With HSE06, we obtain for Al$_{2}$GaN$_{4}$Y (space group No. 25) a min. optical phonon freq. at Γ (imag. as negative) of 131.3 1/cm.